Calculated properties

MgPd2Si (Cmcm, No. 63) by DFT-r2SCAN → energy above hull 0.0 meV/atom, cohesive energy 4.33 eV/atom, states at Fermi level 0.28 per eV per atom, unenhanced Sommerfeld coefficient 2.64 mJ/(mol K²), density 7.21 g/cm³
Sn4SbTe2S (P2/m) by r²SCAN+rVV10 → energy above hull 68 meV/atom, cohesive energy 3.30 eV/atom, states at Fermi level 0.38 per eV per atom, unenhanced Sommerfeld coefficient 7.20 mJ/(mol K²), density 6.40 g/cm³, formation energy with spin-orbit coupling -0.198 eV/atom